First-principles data

Co1 Li2 O8 Sn3 in R-3m, #166 was studied in r²SCAN+U, where its volume of the unit cell (hexagonal axes) equals 503.6 Å³, its number of atoms in the cell equals 42 and its volume per atom equals 11.99 Å³.